Simulation summary

[r2SCAN meta-GGA] UFe4P12 (space group Im-3), (100) surface, ending in UP4 over 4 P: electron work function = 4.58 eV
[r2SCAN meta-GGA] Bi3In5O12 (space group Ia-3d): energy above the hull (EAH) = 118 meV atom⁻¹, cohesive energy per atom = 4.17 eV atom⁻¹, mass per unit volume = 7.97 g/cm³, formation energy with SOC = -1.441 eV atom⁻¹
[r2SCAN meta-GGA] Y4Ni3Sn (space group Pmm2): 11 component of the elastic stiffness tensor in Voigt notation = 82.4 GPa, 12 component of the elastic stiffness tensor in Voigt notation = 75.9 GPa, 13 component of the elastic stiffness tensor in Voigt notation = 54.2 GPa, 22 component of the elastic stiffness tensor in Voigt notation = 97.4 GPa, 23 component of the elastic stiffness tensor in Voigt notation = 72.9 GPa, 33 component of the elastic stiffness tensor in Voigt notation = 102 GPa
[r2SCAN+rVV10] orthorhombic BaSn2S5 (space group Pccn, No. 56): electron density-of-states effective mass = 0.46 m0, effective density of states at the conduction band edge at 300 K = 7.8e+18 cm⁻³, energy offset of the second conduction band from the first = 0.11 eV, hole effective mass mp* = 2.5 m0, hole DOS mass mdh = 4.2 m0, effective density of states in the valence band at 300 K = 2.1e+20 cm⁻³